Computed values

When InScGa2O6 (space group R3) is calculated with MACE-MPA-0 (machine-learned potential), the unit-cell volume (hexagonal axes) is 338.0 Å³ and the number of formula units Z is 3. We ran DFT-r2SCAN on iridium disulfide (space group Pnma) and found that its unit-cell volume (24 atoms) is 403.9 Å³. When Na2NiHfO4 (space group P2/m) is calculated with DFT-r2SCAN, the unit-cell volume (Z = 1) is 90.24 Å³ and the volume per atom is 11.28 Å³. We ran rev-vdW-DF2 on LaNi2As2 (space group I4/mmm) and found that its unit-cell volume (Z = 2) is 172.4 Å³ and its volume per atom is 17.24 Å³. When orthorhombic dicalcium stannide is calculated with DFT-PBEsol (remark: doubtful: it relaxed to a cell whose proportions differ from the given one's by over 8%), the unit-cell volume is 359.9 Å³ and the number of formula units Z is 4. We ran HSE06+D3 on indium monosulfide (space group R-3m) and found that its unit-cell volume (hexagonal axes) is 324.8 Å³, its number of atoms in the cell is 12 and its volume per atom is 27.06 Å³. We ran r2SCAN+rVV10 on CoCr2Se4 (space group C2/m) and found that its unit-cell volume (Z = 2) is 261.0 Å³ and its volume per atom is 18.64 Å³. We ran DFT-PBEsol on Ta3W3Al2 (space group R32) and found that its unit-cell volume (hexagonal axes) is 385.7 Å³ and its number of formula units Z is 3. We ran DFT-r2SCAN on RbBC (space group P63/mmc) and found that its unit-cell volume (6 atoms) is 76.92 Å³. We ran HSE06+D3(BJ) on Ga4BrCl3 (space group Cm) (remark: doubtful: it relaxed to a cell whose proportions differ from the given one's by over 8%) and found that its unit-cell volume (16 atoms) is 414.8 Å³. When VMoTaO6 (space group P-421m) is calculated with DFT-PBEsol, the unit-cell volume is 193.4 Å³ and the number of formula units Z is 2. When Hg4ZnSe2Te3 (space group Imm2) is calculated with Stillinger-Weber (force field), the unit-cell volume (20 atoms) is 605.0 Å³ and the volume per atom is 30.25 Å³. We ran DFT-r2SCAN on ZnAu2O4 (space group I41/a) and found that its unit-cell volume (28 atoms) is 334.9 Å³. We ran DFT-HSE06 on Rb2LiAlH6 (space group Fm-3m) and found that its unit-cell volume is 524.6 Å³ and its number of atoms in the cell is 40. When NiCoSi (space group P4/nmm) is calculated with DFT-r2SCAN (remark: doubtful), the unit-cell volume (6 atoms) is 67.69 Å³. We ran DFT-r2SCAN on ThAlSi (space group P-6m2) and found that its unit-cell volume is 65.37 Å³ and its number of atoms in the cell is 3.